Y2Fe3Ru (P63/mmc) by r²SCAN → NN Fe–Fe separation 2.58 Å, dNN(Fe–Ru) 2.65 Å, dNN(Y–Ru) 3.06 Å
diamond cubic Si (Fd-3m), interstitial Mn, in the growth that favours it most by r²SCAN with HSE06 band edges → E_f(q = +1, EF = E_VBM) 1.50 eV, E_f(q = 0, EF = E_VBM) 2.25 eV, E_f(q = -1, EF = E_VBM) 3.47 eV
Ni3S8Ta2 (Pbam, No. 55), (110) surface by r²SCAN+rVV10 → surface electron affinity at the semilocal level 5.03 eV, surface semilocal ionization energy 5.69 eV
AlPt3Ta (Cmcm, No. 63) by PBEsol → D(E) averaged from about 0.2 eV below to about 0.2 eV above EF 0.334 states/eV per atom
h-BN (P63/mmc, No. 194), Ca_B center by DD-RSH-CAM → ε(+/0) − Ev 2.00 eV, Ec − ε(+/0) 4.73 eV, ε(0/-) − Ev 3.01 eV, Ec − ε(0/-) 3.73 eV
Y2LuHf3Ir6 (Immm) by HSE06 → ΔHf -0.9 eV atom⁻¹
Sr2SnO2S2 (C2/m), (010) surface, 9.5 Å film by r²SCAN+D3(BJ) → surface ionization potential (IP) 3.7 eV
Al12AuY4 (Im-3m, No. 229) by r²SCAN → ΔHf -0.5 eV atom⁻¹
Rh2O3(II)-type Ga2O3 by r²SCAN → C11 336 GPa, C12 180 GPa, C13 177 GPa, C22 423 GPa, C23 125 GPa, C33 396 GPa
Pd2Si (P63/mmc, No. 194), at 5 GPa by r²SCAN → ΔV/V -2.650 %
Ca2Cu9Zn3 (C222, No. 21), one copper and one zinc atom with their lattice sites swapped, charge: 0 by r²SCAN → swap energy ΔE_swap for two nearby atoms -0.03 eV
YbNi5 (P6/mmm) by r²SCAN → resistivity–mean free path product along the worst axis 10.6 ×10⁻¹⁶ Ω m², spin polarisation of the current 38 %
AgBHg2S4 (Pmn21, No. 31) by HSE06+SOC → 900 K conductivity-to-relaxation-time ratio (undoped) 0.00028 ×10¹⁸ per Ω m s
P42/mnm RuO2(101) on Pnma Sr2Sn(101) by r²SCAN+rVV10 (remark: this method failed a lab check: work of separation) → separation work 2.62 J/m2
BaSi (Cmcm, No. 63), electron transport by HSE06+SOC → S (600 K, doping 1e+18 cm⁻³) -2 μV K⁻¹, S (600 K, doping 1e+19 cm⁻³) -2 μV K⁻¹, S (600 K, doping 1e+20 cm⁻³) -5 μV K⁻¹, S (600 K, doping 1e+21 cm⁻³) -25 μV K⁻¹
Ba4P (Cm, No. 8) by r²SCAN+rVV10 → saturation magnetic polarisation Js 0.028 T, DOS spin polarization at EF 8 %
AuNdSb (P63/mmc, No. 194) by r²SCAN → volume-normalised absorption cross-section of a small spherical particle in water over 400–700 nm 14 μm²/μm³, volume-normalised absorption cross-section of a small spherical particle in water over 700–1350 nm 3.7 μm²/μm³
perovskite CeN3Ta (Pnma, No. 62), (121) surface by r²SCAN → surface formation energy 1.5 J/m2
melt-quenched amorphous O45.45Si36.36N18.18, Ga_Si center by HSE06 (remark: this method missed its lab check in oxides; a learned potential made the glass; HSE06 spreads holes too much in silica; only 3 of 6 sites gave a value) → σ of the vertical level E − EV over sites, q = -2 → -1 0.09 eV
MgPdRhSc, thin film exposing the (110) face, approx. thickness 11 Å, Ag instead of the outermost Mg by v2-sregTM → D(E) averaged from about 0.2 eV below to about 0.2 eV above EF 0.408 states/eV per atom
GaMg4Sc5 (P4/mmm, No. 123) by r²SCAN → EFG Vzz (Ga) -2.88 ×10²¹ V/m², gallium electric field gradient (EFG) asymmetry parameter 0.07, Ga quadrupolar coupling constant CQ (absolute value) 11.9 MHz, highest pure quadrupole resonance frequency of gallium 5.97 MHz
B2Ta5TiW5 (Amm2, No. 38), (110) surface by r²SCAN → surface formation energy 3.1 J/m2
BaCu2Rh (R3m, No. 160), Cs_Ba center, 1 out of 8 by vdW-DF3-opt2 (remark: doubtful: it includes the strain energy of another functional's geometry) → substitution energy 1.7 eV
CdZnTeSe (I212121), electrons by HSE06+SOC → S (300 K, doping 1e+18 cm⁻³) -225 μV K⁻¹, S (300 K, doping 1e+19 cm⁻³) -78 μV K⁻¹, S (300 K, doping 1e+20 cm⁻³) -22 μV K⁻¹